Formula & Space group & System & Functional & Remark & Result \\
\hline
Pt (110) [Fm-3m] on PdGa (110) [P213] & - & - & r²SCAN+rVV10 & - & work of separation 4.27 J/m²; shortest distance across 2.49 Å; contact potential 1.04 eV \\
yttrium indium selenide (Y2InSe) & R-3m, #166 & - & r²SCAN+rVV10 & - & interband ε2 (3 eV) 7.5; interband ε2 (5 eV) 7.5 \\
Co2 Ge4 Ni2 Ti1 Zr3 & Pm, #6 & - & PET-OMat-S (machine-learned potential) & - & formation energy -0.71 eV per atom \\
zirconium gallium antimonide (Zr5Ga2Sb2) & Cmce, #64 & 121Sb Mössbauer spectrum & DFT-r2SCAN & - & isomer shift against InSb (Sb) 1.59 mm/s; quadrupole coupling (Sb) -2.90 mm/s; field gradient Vzz (Sb) 6.60 ×10²¹ V/m²; field gradient's asymmetry (Sb) 0.68 \\
silver zinc aluminum oxide (AgZn2AlO4) & I-42m, #121 & - & DFT-r2SCAN & - & electron mass (in the ab plane) 0.29 m_e; electron mass (along c) 0.27 m_e \\
Mo3WO12 & P1 & +1.5% biaxial strain in the (001) plane & DFT-PBEsol & doubtful & static dielectric constant 19.1 \\
intermetallic V2Fe2Co & Cmcm, #63 & - & DFT-r2SCAN & - & plasma frequency 3.73 eV; rms Fermi velocity 2.69 ×10⁵ m/s; resistivity times mean free path 10.3 ×10⁻¹⁶ Ω m²; lowest plasma frequency 3.16 eV; highest plasma frequency 4.18 eV; resistivity times mean free path along best axis 8.33 ×10⁻¹⁶ Ω m² \\
Ge1 Si3 & R-3, #148 & +0.5% strain applied along the [0001] axis & optB86b-vdW & - & density of states within about 0.2 eV of the Fermi level 0.098 states/eV per atom \\
sodium copper sulfide (NaCuS) & P63/mmc, #194 & - & DFT-HSE06 & - & calculated band gap 1.56 eV \\
BaSi6N8 & Imm2 & - & DFT-r2SCAN & signs depend on the cell's orientation & piezoelectric stress coefficient (e15) -0.20 C/m²; piezoelectric stress coefficient (e24) 0.34 C/m²; piezoelectric stress coefficient (e31) -0.66 C/m²; piezoelectric stress coefficient (e32) 0.25 C/m²; piezoelectric stress coefficient (e33) -0.64 C/m² \\
intermetallic CrMnAl & I4mm, #107 & - & DFT-r2SCAN & - & volume 14.1 Å³ per atom \\
intermetallic LaCd5 & P6/mmm, #191 & - & DFT-HSE06 & - & lowest optical phonon at the zone centre (negative if imaginary) 10.90 cm⁻¹ \\